{"formula": "Ni8In", "sg": "I4/mmm", "xc": "r2SCAN meta-GGA", "bulk modulus [GPa]": 192}
{"formula": "HgZn3SeTe3", "sg": "Pmm2", "xc": "SevenNet-l3i5 (machine-learned potential)", "bulk modulus [GPa]": 43}